According to DFT (r2SCAN), In2GaF5 (space group P4/mmm) has a mean atomic volume of 19 A^3/atom.